{"formula": "Ni₂Te₃Se", "sg": "C2/m", "xc": "r2SCAN+rVV10", "electrons per atom (filled shells, Se 4p)": 4.5, "band centre from the Fermi level (filled shells, Se 4p) [eV]": -3.66}
{"formula": "huntite-type thulium aluminum borate", "xc": "DFT (r2SCAN)", "electron Frohlich coupling": 5.43, "electron polaron binding [meV]": 427, "mean longitudinal polar phonon [meV]": 71}
{"formula": "Cu2CaSiS4", "sg": "I-42m", "xc": "PET-OMAD-S (machine-learned potential)", "elastic constant C44 [GPa]": 24.90, "Poisson's ratio (Hill average)": 0.387, "longitudinal speed of sound in a polycrystal [km/s]": 4.881, "transverse speed of sound in a polycrystal [km/s]": 2.095, "elastic Debye temperature [K]": 264.3}
{"formula": "Y₂PtCu₃Ga₄", "sg": "P4̄m2", "xc": "DFT (r2SCAN)", "reflectance (450 nm) [%]": 46, "reflectance (550 nm) [%]": 55, "reflectance (633 nm) [%]": 68, "reflectance (650 nm) [%]": 69}
{"formula": "CaHfTiIr₂", "sg": "I4̄m2", "xc": "DFT (r2SCAN)", "field gradient Vzz (Ca) [×10²¹ V/m²]": 1.56, "field gradient's asymmetry (Ca)": 0.00, "quadrupole coupling size (Ca) [MHz]": 1.53, "highest NQR line (Ca) [MHz]": 0.329, "field gradient Vzz (Hf) [×10²¹ V/m²]": 17.1, "field gradient's asymmetry (Hf)": 0.00}
{"formula": "Sr₄AlGa₃O₁₀", "sg": "Fmm2", "case": "same cell size and shape as Ca₄AlGa₃O₁₀", "xc": "DFT (r2SCAN)", "static permittivity": 9.5}
{"formula": "4H-SnS2", "sg": "P63mc", "case": "Cl on S's site, site 2a at 0 0 0.12, in the growth that favours it most", "xc": "r2SCAN+rVV10 with HSE06 band edges", "remark": "further charges may be stable", "formation energy with Fermi level at valence band top (charge +1) [eV]": -1.15}
{"formula": "Ga₂TeSe", "sg": "Pmma", "xc": "HSE06+D3", "net moment [μB/atom]": 0.00}
{"formula": "HgZnS₂", "sg": "Pna2₁", "xc": "DFT (r2SCAN)", "vibrational free energy (50 K) [meV/atom]": 32, "vibrational free energy (100 K) [meV/atom]": 26, "vibrational free energy (200 K) [meV/atom]": 3, "vibrational free energy (298 K) [meV/atom]": -29, "vibrational free energy (600 K) [meV/atom]": -173, "vibrational free energy (1000 K) [meV/atom]": -421}
{"formula": "gallium phosphide", "sg": "R3̄m", "case": "[112̄0], [11̄00] shear strain component = +1.5%", "xc": "DFT (PBEsol)", "remark": "doubtful", "static permittivity": 13.8, "expt.": "unstrained GaP (cubic, F-43m): static permittivity 11"}
{"formula": "CrFe₂ZnN", "sg": "P4/mmm", "xc": "DFT (r2SCAN)", "remark": "without LO-TO splitting", "top optical phonon [cm-1]": 670}
{"formula": "copper", "xc": "hybrid DFT (HSE06)", "density of states within about 0.2 eV of the Fermi level [states/eV per atom]": 0.224, "mean Fermi velocity [10⁵ m/s]": 14.53}